[r2SCAN] cubic AlWFe2 [Fm-3m, No. 225]: cell volume = 204.2 Å³, number of formula units Z = 4
[r2SCAN+U] monoclinic Ti5Ca3O12 [C2/c, No. 15]: cell volume (Z = 8) = 1994 Å³
[SCAN+rVV10] tetragonal InAuAg2 [P4/mmm, No. 123]: cell volume (Z = 1) = 71.28 Å³
[r2SCAN+rVV10] trigonal CaCs3Ge2Br9 [P-3m1, No. 164]: cell volume (15 atoms) = 516.1 Å³
[LDA] orthorhombic Pb2SeTe [Pmn2_1, No. 31] (remark: doubtful): cell volume = 244.1 Å³, number of formula units Z = 2
[HSE06] rhombohedral V2HfC2 [R-3m, No. 166]: cell volume (hexagonal axes) = 170.8 Å³, number of formula units Z = 3
[PBEsol] calcite-type aluminum orthoborate [R-3c, No. 167]: cell volume (hexagonal axes) = 239.0 Å³, number of atoms in the cell = 30
[r2SCAN+U] cubic ReFe3Sr4O12 [Im-3m, No. 229]: cell volume = 491.2 Å³, number of atoms in the cell = 40
[SevenNet-l3i5 (machine-learned potential)] orthorhombic AlCaNO [Pca2_1, No. 29]: cell volume (Z = 4) = 214.7 Å³
[PBEsol] triclinic In2MgSe2Te2 [P1, No. 1]: cell volume (7 atoms) = 218.4 Å³
[HSE06] monoclinic VLiSi2O6 [C2/c, No. 15]: cell volume = 419.9 Å³, number of atoms in the cell = 40
[PBEsol] monoclinic MgHgCd3Se5 [Cm, No. 8]: cell volume = 1114 Å³, number of atoms in the cell = 40, volume per atom = 27.85 Å³
[r2SCAN] orthorhombic KAsO3 (potassium metaarsenate) [P2_12_12_1, No. 19]: cell volume (Z = 4) = 351.0 Å³
[PET-MAD-S 1.6+D3(BJ) (machine-learned potential)] rock-salt magnesium oxide: cell volume (Z = 4) = 73.11 Å³
[PET-OMat-S (machine-learned potential)] FeAl [Imma]: cell volume = 99.95 Å³, number of formula units Z = 4
[r2SCAN+U] hexagonal Ni2BaSiO6 [P-6m2, No. 187]: cell volume (Z = 8) = 1010 Å³, volume per atom = 12.62 Å³
[HSE06] monoclinic SnMgK2O4 [P2/c, No. 13]: cell volume = 214.4 Å³, number of formula units Z = 2
[SevenNet-l3i5 (machine-learned potential)] hexagonal Sn2RbAsBr2 [P-6m2, No. 187]: cell volume = 203.9 Å³, number of formula units Z = 1
[PBEsol] tetragonal Hg2SrSi2 [I4/mmm, No. 139]: cell volume = 226.7 Å³, number of atoms in the cell = 10
[PBEsol] orthorhombic Ga3Rh4Y2BC2 [Amm2, No. 38]: cell volume (24 atoms) = 373.9 Å³
[r2SCAN] orthorhombic Fe3Nb4Si5 [Amm2, No. 38]: cell volume = 320.2 Å³, number of atoms in the cell = 24
[r2SCAN+U] triclinic NiTe4O12 [P1, No. 1]: cell volume (Z = 1) = 208.8 Å³
[PBEsol] monoclinic SrGeNb2O8 [C2/m, No. 12]: cell volume (Z = 2) = 359.9 Å³
[r2SCAN] tetragonal In2Pt2Ni4N [P4/mmm, No. 123]: cell volume (Z = 1) = 117.5 Å³